According to DFT-LDA, La<sub>2</sub>O<sub>6</sub>TiZn [R-3, rhombohedral] has a volume of the conventional unit cell (hexagonal axes) of 353.2 Å³ and a number of atoms in the cell of 30.
At the r2SCAN meta-GGA level, defect chalcopyrite Ga<sub>2</sub>Te<sub>4</sub>Zn shows a volume of the conventional unit cell of 430.9 Å³ and a number of formula units Z of 2.
According to GGA-PBEsol, AlFeHfRu [F-43m, cubic] has a volume of the conventional unit cell of 226.6 Å³ and a number of formula units Z of 4.
At the SG4 level, Pd5Sn7 [I4mm] shows a volume of the conventional unit cell of 492.4 Å³ and a number of atoms in the cell of 24.
According to DFT-LDA, ZrTiGe2Si2 [F222] has a volume of the conventional unit cell of 372.9 Å³ and a number of formula units Z of 4.
According to r²SCAN+U, Ca2FeTaO6 [R3] has a volume of the conventional unit cell (hexagonal axes, 30 atoms) of 356.4 Å³.
At the HSE06 hybrid DFT level, Nb<sub>2</sub>Ru<sub>3</sub>Sn<sub>2</sub> [R3m, rhombohedral] shows a volume of the conventional unit cell (hexagonal axes) of 361.6 Å³ and a number of atoms in the cell of 21.
At the r2SCAN meta-GGA level, ordered In<sub>1.5</sub>Ga<sub>0.5</sub>S<sub>3</sub> [R3, rhombohedral] shows a volume of the conventional unit cell (hexagonal axes, 30 atoms) of 636.7 Å³.
At the GGA-PBEsol level, CdPd [Pm-3m, cubic] shows a volume of the conventional unit cell (Z = 1) of 33.05 Å³.
According to r2SCAN meta-GGA, La<sub>5</sub>RhZn<sub>4</sub> [P4/mmm, tetragonal] has a volume of the conventional unit cell (Z = 1) of 257.0 Å³.
According to r2SCAN meta-GGA, Al<sub>5</sub>CuNiSr [Imm2, orthorhombic] has a volume of the conventional unit cell (Z = 2) of 281.1 Å³.
According to PBEsol+D3(BJ), CuInSe2 [P-4m2] has a volume of the conventional unit cell of 93.50 Å³, a number of formula units Z of 1 and a volume per atom of 23.37 Å³.
According to r2SCAN meta-GGA, Mn2Si [P4/nmm] has a volume of the conventional unit cell (6 atoms) of 82.32 Å³.
According to GGA-PBEsol, Pb<sub>3</sub>S<sub>2</sub>Se<sub>3</sub>Zn<sub>2</sub> [R3m, rhombohedral] has a volume of the conventional unit cell (hexagonal axes, Z = 3) of 689.4 Å³.
According to r2SCAN meta-GGA, HoVB4 [Pbam] has a volume of the conventional unit cell of 237.1 Å³, a number of atoms in the cell of 24 and a volume per atom of 9.880 Å³.
At the rev-vdW-DF2 level, CdS [P6<sub>3</sub>/mmc, hexagonal] shows a volume of the conventional unit cell of 82.70 Å³, a number of atoms in the cell of 4 and a volume per atom of 20.68 Å³.